Simulation summary

Within r2SCAN, from the optical spectrum, KSr2Ta3O9 (space group P-3m1, No. 164) is found to have a Drude plasma energy ħω_p of 4.10 eV.
Y2Ge3 (space group Immm, No. 71) was studied in r2SCAN, from the optical spectrum, where its Drude plasma energy ħω_p equals 3.86 eV.
Au4Si (space group I-42m, No. 121) was studied in r2SCAN, from the optical spectrum, where its Drude plasma energy ħω_p equals 3.54 eV.
W12O32N (space group Amm2, No. 38) (wavelength: 555, thickness: 200) was studied in r2SCAN, from the optical spectrum, where its Drude plasma energy ħω_p equals 3.16 eV.